Computed values

Mg4Pd5In (P4/mmm) by DFT (r2SCAN) → energy above hull 18 meV/atom, cohesive energy 3.67 eV/atom, states at Fermi level 0.36 per eV per atom, unenhanced Sommerfeld coefficient 8.6 mJ/(mol K²), density 7.69 g/cm³
NiPTe (Pmn21) by DFT (r2SCAN) → energy above hull 161 meV/atom, cohesive energy 3.61 eV/atom, states at Fermi level 0.54 per eV per atom, unenhanced Sommerfeld coefficient 3.84 mJ/(mol K²), density 6.66 g/cm³, formation energy with spin-orbit coupling -0.165 eV/atom
Au4Ir3NiLa8 (#166) by DFT (r2SCAN) → energy above hull 52 meV/atom, cohesive energy 5.22 eV/atom, states at Fermi level 0.53 per eV per atom, unenhanced Sommerfeld coefficient 20.0 mJ/(mol K²), density 9.47 g/cm³, formation energy with spin-orbit coupling -0.748 eV/atom
iridium (Ir) (#194) by DFT (r2SCAN) → energy above hull 40 meV/atom, cohesive energy 7.08 eV/atom, states at Fermi level 0.94 per eV per atom, unenhanced Sommerfeld coefficient 2.23 mJ/(mol K²), density 22.43 g/cm³, formation energy with spin-orbit coupling 0.040 eV/atom [lab value: Ir (Fm-3m): cohesive energy 165 kcal/mol (heat of atomization); Ir (fcc, Fm-3m): Sommerfeld coefficient 3.1 mJ/(mol K²); Ir (native iridium, Fm-3m): density 22.65 g/cm³]
Ti5Ge4 (#62) by PBEsol+DMFT at 600 K with a fixed double counting → magnetic ions' share of the states at the poorer edge of the gap by DMFT, taken as 0 if there is no gap or a wide band sets it 0.00 %, electronic heat capacity coefficient by DMFT 14.4 mJ/(mol K²)
Pd3W (#139), at 5 GPa by PBEsol+DMFT → electronic heat capacity coefficient γ 7.008 mJ/(mol K²)
alpha-titanium (Ti) (#194) by PBEsol+DMFT → electronic heat capacity coefficient γ 2.660 mJ/(mol K²) [lab value: Sommerfeld coefficient 3.3 mJ/(mol K²) (low temperature)]
Rh2Cu3 (I4/mmm) by PBEsol+DMFT → electronic heat capacity coefficient γ 28.815 mJ/(mol K²)
CoLa2CaSr (#123) by DFT (r2SCAN) → energy above hull 124 meV/atom, cohesive energy 3.21 eV/atom, states at Fermi level 0.94 per eV per atom, unenhanced Sommerfeld coefficient 11.05 mJ/(mol K²), density 4.26 g/cm³
indium monosulfide (InS) (#58) by DFT (r2SCAN) → vibrational entropy (50 K) 10.4 J/(mol K), vibrational entropy (100 K) 26.2 J/(mol K), vibrational entropy (200 K) 51.8 J/(mol K), vibrational entropy (298 K) 69.6 J/(mol K), vibrational entropy (600 K) 103.0 J/(mol K), vibrational entropy (1000 K) 128.2 J/(mol K) [lab value: standard entropy 67 J/(mol K) (298.15 K)]
RbZn2HP2O8 (#2) by DFT (r2SCAN) → vibrational entropy (50 K) 36 J/(mol K), vibrational entropy (100 K) 98 J/(mol K), vibrational entropy (200 K) 202 J/(mol K), vibrational entropy (298 K) 284 J/(mol K), vibrational entropy (600 K) 469 J/(mol K), vibrational entropy (1000 K) 627 J/(mol K)
ZnAgY3 (#63) by DFT (r2SCAN) → energy above hull 26 meV/atom, cohesive energy 3.61 eV/atom, states at Fermi level 0.74 per eV per atom, unenhanced Sommerfeld coefficient 8.65 mJ/(mol K²), density 5.75 g/cm³